First-principles data

[r²SCAN] Y2Zn2Cu (C2/m, monoclinic): unit-cell volume (Z = 4) = 410.6 Å³, volume per atom = 20.53 Å³
[GGA-PBEsol] BaCaTi2O6 (P4/mmm, tetragonal): unit-cell volume = 119.2 Å³, number of atoms in the cell = 10, volume per atom = 11.92 Å³
[TPSS] Mg2Pt (I4/mcm, tetragonal): unit-cell volume (Z = 4) = 227.7 Å³
[r²SCAN+D3(BJ)] In3AsSb2 (I-4m2, tetragonal): unit-cell volume = 388.9 Å³, number of formula units Z = 2, volume per atom = 32.41 Å³
[r²SCAN] TlNiO3 (Pnma, orthorhombic): unit-cell volume (20 atoms) = 212.6 Å³
[PET-OMat-S (machine-learned potential)] C11b MoSi2: unit-cell volume (6 atoms) = 81.41 Å³
[vdW-DF2] RbPb2Br5 (I4/mcm, tetragonal): unit-cell volume = 1142 Å³, number of formula units Z = 4
[r²SCAN] MgAl2Se2S2 (C2, monoclinic): unit-cell volume = 328.6 Å³, number of formula units Z = 2, volume per atom = 23.47 Å³